At the r²SCAN+rVV10 level, Tl3RhO3 (P2_1/m) shows a solar energy absorption of an opaque layer of 68 %, a VLT (10 nm film) of 49 %, a width of the photon-energy range with hyperbolic dispersion of 0.00 eV and a mean imaginary part of the interband dielectric function from 800 to 2500 nm of 6.3.
According to r²SCAN+rVV10, Ba2GeBiAs (P2_1/m) has a solar energy absorption of an opaque layer of 63 %, a VLT (10 nm film) of 43 %, a width of the photon-energy range with hyperbolic dispersion of 0.00 eV and a mean imaginary part of the interband dielectric function from 800 to 2500 nm of 11.